{"compound": "Ba8PdPt2Au", "space_group": "P2/m", "method": "r²SCAN", "Fermi-level DOS including spin-orbit effects [per eV per atom]": 0.46}
{"compound": "Ba2PdPt3", "space_group": "R-3m", "method": "r²SCAN", "Fermi-level DOS including spin-orbit effects [per eV per atom]": 0.32}